Simulation summary

Calculations on Hf2N2S (P63/mmc, no. 194) with HSE06 yield a theoretical band gap of 1.77 eV.
Calculations on PdAg2F5 (C2/m, no. 12) with HSE06 yield a theoretical band gap of 0.00 eV.
Calculations on RuPt (P-3m1, no. 164) with PBEsol yield a theoretical band gap of 0.00 eV.
Calculations on the CaAu4Cd2(100) surface (I4/mmm, no. 139) (7.1 Å film) with r2SCAN yield a theoretical band gap of 0.00 eV.
Calculations on CsCl-type CsBr (Pm-3m, no. 221) (-2.4% biaxial strain in the (110) plane, other dimensions held) with r2SCAN yield a theoretical band gap of 5.32 eV. In experiments on unstrained CsBr (Pm-3m), the band gap is 7.3 eV.
With HSEsol, we obtain for Ir2PdZn3 (P4/mmm, no. 123) a theoretical band gap of 0.00 eV.
Calculations on C16H12BrNO5S (P-1, no. 2) with HSE06 yield a theoretical band gap of 3.50 eV.
With HSE06@PBE, we obtain for Li14P2N6O3 (P-3, no. 147) (+2.4% biaxial strain in the (0001) plane, other dimensions held) a theoretical band gap of 4.83 eV.